First-principles data

With r2SCAN meta-GGA, we obtain for CdSnN2 [I-42d] a unit cell volume of 251.1 Å³ and a number of atoms in the cell of 16.
Calculations on Ge2SiN4 [Pm] with SevenNet-l3i5+D3(BJ) (machine-learned potential) yield a unit cell volume (14 atoms) of 164.8 Å³ and a volume per atom of 11.77 Å³.
With CHGNet 0.3.0 (machine-learned potential), we obtain for Ce2ZrO6 [P-3m1] a unit cell volume (9 atoms) of 115.6 Å³.
With r2SCAN meta-GGA, we obtain for SrScCu10 [Pmmm] a cell volume (12 atoms) of 175.8 Å³.
With r2SCAN meta-GGA, we obtain for Ba5O4(O2) [Cm] a conventional cell volume of 445.3 Å³ and a number of formula units Z of 2.
Calculations on PtInSn [Pmmn] with DFT (PBEsol) yield a volume of the conventional unit cell of 262.5 Å³, a number of formula units Z of 4 and a volume per atom of 21.88 Å³.
With r2SCAN+U+rVV10, we obtain for KPbMnCl6 [C2/c] a volume of the conventional unit cell (36 atoms) of 1048 Å³.
With HSE06+D3(BJ), we obtain for CaSb2S4 [R-3m] a conventional cell volume (hexagonal axes, Z = 3) of 480.3 Å³.
With HSE06 hybrid DFT, we obtain for BaAl2H2 [P-3m1] a conventional cell volume (5 atoms) of 92.06 Å³.
Calculations on ZrMoO5 [P212121] with r2SCAN+rVV10 yield a unit cell volume of 365.1 Å³ and a number of atoms in the cell of 28.
Calculations on InTlF6 [P3] with PET-MAD-S 1.6 (machine-learned potential) (remark: doubtful: it relaxed to a cell whose proportions differ from the given one's by over 8%) yield a volume of the unit cell of 359.1 Å³, a number of atoms in the cell of 24 and a volume per atom of 14.96 Å³.
With DFT (PBEsol), we obtain for Cd8Se3STe4 [Pm] a volume of the unit cell of 490.6 Å³, a number of atoms in the cell of 16 and a volume per atom of 30.66 Å³.
Calculations on FeCo6 [C2/m] with r2SCAN meta-GGA yield a volume of the conventional unit cell (14 atoms) of 155.1 Å³.
With MACE-MPA-0 (machine-learned potential), we obtain for BaMgBi2O5 [Immm] a unit cell volume (Z = 2) of 279.2 Å³.
Calculations on NaLaI4 [Pmc21] with DFT-LDA yield a cell volume of 441.0 Å³, a number of formula units Z of 2 and a volume per atom of 36.75 Å³.
Calculations on RhSb3 [Im-3] with DFT (PBE) yield a cell volume V (32 atoms) of 822.0 Å³.
With r2SCAN+U, we obtain for TiNbO4 [I41md] a cell volume of 273.6 Å³, a number of formula units Z of 4 and a volume per atom of 11.40 Å³.
With r2SCAN+rVV10, we obtain for SnS [C2] a volume of the conventional unit cell of 797.1 Å³, a number of formula units Z of 16 and a volume per atom of 24.91 Å³.
With r2SCAN meta-GGA, we obtain for CuNi5Te8 [F-43m] a conventional cell volume of 1236 Å³ and a number of formula units Z of 4.
Calculations on SrPd2SiSb [I4mm] with HSE12 yield a unit cell volume of 207.7 Å³ and a number of formula units Z of 2.
Calculations on Li2Hf2O5 [P4/mmm] with DFT-LDA yield a unit cell volume (9 atoms) of 114.8 Å³.
Calculations on Al3N2As [I-4m2] with PET-OMAD-S (machine-learned potential) yield a unit cell volume (12 atoms) of 164.7 Å³.
Calculations on SrCa2Tl3 [P4/mmm] with r2SCAN meta-GGA yield a cell volume V (Z = 1) of 181.6 Å³.
Calculations on SrV2O6 [C2/c] with PET-OMat-S (machine-learned potential) yield a volume of the unit cell (36 atoms) of 674.1 Å³ and a volume per atom of 18.73 Å³.